Calculated properties

Ba3SrCd2S6 (Cm)
functional: DFT (r2SCAN)
conventional cell volume (24 atoms): 673.7 Å³
volume per atom: 28.07 Å³

Ba3FeTa2O9 (C2/m)
functional: PBE+U
unit cell volume (Z = 2): 426.3 Å³
volume per atom: 14.21 Å³

V12As3P (Fm-3)
functional: DFT (r2SCAN)
cell volume (64 atoms): 822.4 Å³

AlB2-type zirconium boride
functional: DFT-PBEsol
unit cell volume (Z = 1): 30.15 Å³

Hg2PBr (R3m)
functional: revPBE
volume of the unit cell (hexagonal axes, Z = 3): 402.0 Å³
volume per atom: 33.50 Å³

Sr2Sb2O5 (C2/m)
functional: HISS
conventional cell volume: 339.6 Å³
number of atoms in the cell: 18

dicobalt diphosphate (P2_1/c)
functional: r²SCAN+rVV10
remark: not the ground state
cell volume V (22 atoms): 232.6 Å³

skutterudite LaRu4P12
functional: SCAN
cell volume: 522.2 Å³
number of atoms in the cell: 34